At the DFT-r2SCAN level, Pt4Cu3Si in I4/mmm shows a real permittivity ε′ at 633 nm of -3.6 and an imaginary part of the dielectric function at 633 nm of 22. At the DFT-r2SCAN level, SrAgAuGa2 in Imm2 shows a real permittivity ε′ at 633 nm of -9.9 and an imaginary part of the dielectric function at 633 nm of 26. According to DFT-r2SCAN, Ca2Ni3Rh intermetallic in R-3m has a real permittivity ε′ at 633 nm of -7.5 and an imaginary part of the dielectric function at 633 nm of 16. At the DFT-r2SCAN level, Pd4ZnIn3 intermetallic in P4/mmm shows a real permittivity ε′ at 633 nm of -6.1 and an imaginary part of the dielectric function at 633 nm of 4.0.